[r2SCAN meta-GGA] Bi3AlSb2O11 [No. 7]: electron mass parallel to the b-axis = 2.6 m_e, effective mass mn* for electrons 10° away from the c axis = 2.6 m_e, effective electron mass at 10° to the a* axis = 3.7 m_e
[HSE06 hybrid DFT] barium trisulfide [No. 113], substitutional chlorine impurity at the sulfur site, 4e (0.18, 0.68, 0.48): (+1/0) defect level above the top of the valence band = 0.47 eV, (+1/0) defect level below the bottom of the conduction band = 2.00 eV, (0/−1) defect level above the top of the valence band = 1.08 eV, (0/−1) defect level below the bottom of the conduction band = 1.39 eV